Ga3Al3P2As4 [P3m1] / DFT-PBEsol / cell volume (Z = 1) 262.7 Å³
orthorhombic Ge<sub>2</sub>LiSr [Pnma] / r2SCAN+rVV10 / cell volume 365.4 Å³ / number of formula units Z 4
tetragonal NiRh<sub>2</sub> [I4/mmm] / DFT-PBEsol / cell volume (Z = 2) 75.21 Å³
orthorhombic AgAuLi<sub>2</sub>S<sub>4</sub>Sn [I222] / TM / cell volume 367.4 Å³ / number of atoms in the cell 18
tetragonal BaGa<sub>2</sub>Po<sub>4</sub> [I422] / r2SCAN+rVV10 / cell volume (14 atoms) 518.7 Å³ / volume per atom 37.05 Å³
trigonal C<sub>2</sub>Ge<sub>2</sub>Si<sub>3</sub>Ta [P3m1] / DFT (LDA) / cell volume (Z = 1) 116.1 Å³ / volume per atom 14.51 Å³
orthorhombic GeO<sub>6</sub>RuTi [Cmm2] / DFT-r2SCAN / cell volume 1454 Å³ / number of atoms in the cell 144
orthorhombic HLiO [Ama2] / DFT-r2SCAN / cell volume (Z = 4) 90.81 Å³ / volume per atom 7.568 Å³